PBE run on triclinic BaSbO5H3 in P-1 finished: volume of the conventional unit cell = 256.4 Å³, number of formula units Z = 2, volume per atom = 12.82 Å³
PBEsol+D3 run on tetragonal Mg2Li2SbAs in P4mm finished: volume of the conventional unit cell = 127.8 Å³, number of atoms in the cell = 6, volume per atom = 21.31 Å³
HSE06 run on orthorhombic AuCs2Cl in Cmcm finished: volume of the conventional unit cell (Z = 4) = 698.2 Å³, volume per atom = 43.64 Å³
PET-OMat-S (machine-learned potential) run on trigonal GaSc2N3 in P-3m1 finished: volume of the conventional unit cell = 65.75 Å³, number of atoms in the cell = 6, volume per atom = 10.96 Å³
PBEsol run on cubic SnPdLa in F-43m finished: volume of the conventional unit cell (12 atoms) = 310.9 Å³
r2SCAN run on tetragonal AgNbZr in P4/nmm finished: volume of the conventional unit cell (Z = 2) = 115.4 Å³, volume per atom = 19.23 Å³
r2SCAN run on hexagonal Sn6Mn6Tm in P6/mmm finished: volume of the conventional unit cell (13 atoms) = 248.4 Å³
r2SCAN+rVV10 run on cubic NiCsI3 in Pm-3m finished: volume of the conventional unit cell = 172.5 Å³, number of formula units Z = 1
r2SCAN+rVV10 run on Pb2CdTeO6 in R-3 finished: volume of the conventional unit cell (hexagonal axes, Z = 3) = 417.9 Å³
PBEsol run on cubic MoW7 in Pm-3 finished: volume of the conventional unit cell (8 atoms) = 127.1 Å³, volume per atom = 15.89 Å³
PET-OMat-S (machine-learned potential) run on rhombohedral AlGa6P6Sb in R3m finished: volume of the conventional unit cell (hexagonal axes) = 924.5 Å³, number of formula units Z = 3, volume per atom = 22.01 Å³
MACE-MPA-0 (machine-learned potential) run on tetragonal AgCuNi6Co4 in I4/mmm finished: volume of the conventional unit cell = 278.7 Å³, number of atoms in the cell = 24
r2SCAN+U run on triclinic Bi4CoFe3O24As4 in P-1 finished: volume of the conventional unit cell (36 atoms) = 464.0 Å³
r2SCAN run on tetragonal VMnCuF6 in P4_2nm finished: volume of the conventional unit cell (Z = 2) = 223.6 Å³
r2SCAN0 run on orthorhombic Ge3SiO8 in Cmmm finished: volume of the conventional unit cell = 208.3 Å³, number of formula units Z = 2
PBE run on hexagonal Ir2Y2I in P-6m2 finished: volume of the conventional unit cell = 136.0 Å³, number of formula units Z = 1
LAK run on B2 CoTi finished: volume of the conventional unit cell = 28.36 Å³, number of formula units Z = 1, volume per atom = 14.18 Å³
PET-OMAD-S (machine-learned potential) run on In2AlN3 in Cmc21 finished: volume of the conventional unit cell = 326.2 Å³, number of atoms in the cell = 24, volume per atom = 13.59 Å³
r2SCAN run on orthorhombic Na2RbCsSeS in Pmm2 finished: volume of the conventional unit cell = 184.5 Å³, number of formula units Z = 1
PBEsol run on orthorhombic Co2VY2 in Immm finished: volume of the conventional unit cell = 175.0 Å³, number of atoms in the cell = 10
PBE run on tetragonal MoOCl3 (molybdenum oxytrichloride) in P4_2nm finished: volume of the conventional unit cell = 577.2 Å³, number of atoms in the cell = 20
r2SCAN run on triclinic Ir2F9 in P1 finished: volume of the conventional unit cell (Z = 1) = 151.1 Å³, volume per atom = 13.74 Å³
r2SCAN run on BaAsH in Cmcm finished: volume of the conventional unit cell = 283.0 Å³, number of formula units Z = 4, volume per atom = 23.58 Å³
PBE run on tetragonal MoWN in I4_1md finished: volume of the conventional unit cell = 145.1 Å³, number of atoms in the cell = 12